DFT results

TbAlTeO6 in P312 by DFT (r2SCAN) → nearest neighbours (Al–O) 1.91 Å, nearest neighbours (Te–O) 1.92 Å, nearest neighbours (Tb–O) 2.32 Å
HfZr2 in P-62m by DFT (r2SCAN) → nearest neighbours (Hf–Zr) 3.16 Å, nearest neighbours (Zr–Zr) 3.18 Å
KIF6 (potassium hexafluoroiodate) in R-3, rhombohedral by DFT (r2SCAN) → nearest neighbours (I–F) 2.00 Å, nearest neighbours (K–F) 2.86 Å
2H-vanadium ditelluride in P6_3/mmc, hexagonal by r2SCAN+rVV10 → nearest neighbours (V–Te) 2.71 Å
Ce6Ru2Pb in C2/m, monoclinic by DFT (r2SCAN) → nearest neighbours (Ce–Ru) 2.27 Å, nearest neighbours (Ce–Ce) 2.69 Å, nearest neighbours (Ce–Pb) 3.32 Å
AlGeBr5 in Cc, monoclinic by r2SCAN+rVV10 → nearest neighbours (Al–Br) 2.27 Å, nearest neighbours (Ge–Br) 2.34 Å
Nb2Ni3Pt4 in C2/m, monoclinic by DFT (r2SCAN) → nearest neighbours (Nb–Ni) 2.59 Å, nearest neighbours (Ni–Pt) 2.62 Å, nearest neighbours (Pt–Pt) 2.70 Å
Au6Zn2Ga in C2/m, monoclinic by DFT (r2SCAN) → nearest neighbours (Au–Ga) 2.61 Å, nearest neighbours (Au–Zn) 2.71 Å
Ba2CrO3F in P4/nmm, tetragonal by r2SCAN+U → nearest neighbours (Cr–O) 1.90 Å, nearest neighbours (Cr–F) 2.48 Å, nearest neighbours (Ba–O) 2.63 Å
Sr2YPtO6 in Fm-3m, cubic by DFT (r2SCAN) → nearest neighbours (Pt–O) 1.95 Å, nearest neighbours (Y–O) 2.17 Å, nearest neighbours (Sr–O) 2.91 Å
EuGe(PO4)2 in C2/m, monoclinic by DFT (r2SCAN) → nearest neighbours (P–O) 1.51 Å, nearest neighbours (Ge–O) 1.83 Å, nearest neighbours (Eu–O) 2.60 Å
SrRhSb in Pnma by DFT (r2SCAN) → nearest neighbours (Rh–Sb) 2.72 Å, nearest neighbours (Sr–Rh) 3.18 Å
Sr2SnSe3 in Immm, orthorhombic by r2SCAN+rVV10 → nearest neighbours (Sn–Se) 3.06 Å, nearest neighbours (Sr–Se) 3.08 Å
ordered Cs1.5K0.5NaAs in P3m1, trigonal by r2SCAN+rVV10 → nearest neighbours (Na–As) 3.11 Å, nearest neighbours (K–Na) 3.53 Å, nearest neighbours (Cs–Na) 3.65 Å, nearest neighbours (Cs–As) 3.66 Å
Y2Ru2Ge2C in C2/m, monoclinic by DFT (r2SCAN) → nearest neighbours (Ru–C) 1.86 Å, nearest neighbours (Ru–Ge) 2.44 Å, nearest neighbours (Y–C) 2.66 Å
Sr2PdSi in R3m by r2SCAN+rVV10 → nearest neighbours (Pd–Si) 2.48 Å, nearest neighbours (Sr–Pd) 3.21 Å, nearest neighbours (Sr–Si) 3.21 Å
Sc4CoNi3 in P4/mmm by DFT (r2SCAN) → nearest neighbours (Sc–Ni) 2.71 Å, nearest neighbours (Sc–Co) 2.72 Å
Cs2LiCaCl5 in Cmc2_1, orthorhombic by r2SCAN+rVV10 → nearest neighbours (Li–Cl) 2.26 Å, nearest neighbours (Ca–Cl) 2.65 Å, nearest neighbours (Cs–Cl) 3.33 Å
orthorhombic calcium manganite by r2SCAN+U → nearest neighbours (Mn–O) 1.90 Å, nearest neighbours (Ca–O) 2.31 Å
Nb3Se4S2 in P3m1, trigonal by r2SCAN+rVV10 → nearest neighbours (Nb–S) 2.50 Å, nearest neighbours (Nb–Se) 2.60 Å
Sr2CuF6 in I4/mmm by DFT (r2SCAN) → nearest neighbours (Cu–F) 1.85 Å, nearest neighbours (Sr–F) 2.46 Å
Ac(CN2)I in P21/m by DFT (r2SCAN) → nearest neighbours (C–N) 1.22 Å, nearest neighbours (Ac–N) 2.68 Å, nearest neighbours (C–I) 3.40 Å
Ti5NbRu6 in Immm, orthorhombic by DFT (r2SCAN) → nearest neighbours (Ti–Ru) 2.64 Å, nearest neighbours (Nb–Ru) 2.68 Å
BiCu3Co4O12 in Im-3, cubic by r2SCAN+U → nearest neighbours (Cu–O) 1.85 Å, nearest neighbours (Co–O) 1.92 Å, nearest neighbours (Bi–O) 2.55 Å
CsAg3Se2 in P-3m1 by r2SCAN+rVV10 → nearest neighbours (Ag–Se) 2.50 Å, nearest neighbours (Cs–Se) 3.66 Å
PrCo2P2 in I4/mmm by DFT (r2SCAN) → nearest neighbours (Co–P) 2.21 Å, nearest neighbours (Pr–P) 3.11 Å
Sc6Cu5In in Cmmm, orthorhombic by DFT (r2SCAN) → nearest neighbours (Sc–Cu) 2.77 Å, nearest neighbours (Sc–In) 2.92 Å
Ho2S3 (holmium(III) sulfide) in Pnma, orthorhombic by DFT (r2SCAN) → nearest neighbours (Ho–S) 2.72 Å
Y3Ga8 in C2/m by DFT (r2SCAN) → nearest neighbours (Ga–Ga) 2.42 Å, nearest neighbours (Y–Ga) 3.01 Å
RbTaOBr4 in C2, monoclinic by r2SCAN+rVV10 → nearest neighbours (Ta–O) 1.83 Å, nearest neighbours (Ta–Br) 2.54 Å, nearest neighbours (Rb–Br) 3.39 Å
K3Sc(BO3)2 in P-3m1, trigonal by DFT (r2SCAN) → nearest neighbours (B–O) 1.38 Å, nearest neighbours (Sc–O) 2.13 Å, nearest neighbours (K–O) 2.69 Å
LaGeTeO6 in P312, trigonal by DFT (r2SCAN) → nearest neighbours (Ge–O) 1.91 Å, nearest neighbours (Te–O) 2.05 Å, nearest neighbours (La–O) 2.47 Å